Computed values

1. HgZnTe₂ [P4̄m2]: MACE-MPA-0 (machine-learned potential) unit cell volume 133.3 Å³, number of formula units Z 1
2. Ca₂MgPdHg [Imm2]: PET-OMat-S (machine-learned potential) volume of the unit cell 255.9 Å³, number of formula units Z 2, volume per atom 25.59 Å³